Computed values

When BeTe (space group F-43m) is calculated with HSE, the minimum same-k energy spacing between the topmost valence band and the next near the valence band maximum in HSE06 is 0.00 eV.